First-principles data

Formula; Symmetry; Theory; Isochoric heat capacity (50 K) [J/(mol K)]; Isochoric heat capacity (100 K) [J/(mol K)]; Isochoric heat capacity (200 K) [J/(mol K)]; Isochoric heat capacity (298 K) [J/(mol K)]; Isochoric heat capacity (600 K) [J/(mol K)]; Isochoric heat capacity (1000 K) [J/(mol K)]
AgGeP₃Si; Cm, #8; r²SCAN; 31.8; 66.6; 111.0; 129.0; 144.0; 147.6
MnPSe4; C2/m; r2SCAN+rVV10; 38.4; 90.0; 128.4; 139.2; 147.0; 148.8